Crystal	Symmetry	Theory	Effective mass of electrons [m₀]
GeO4Zr	Cm, monoclinic	LAK	0.58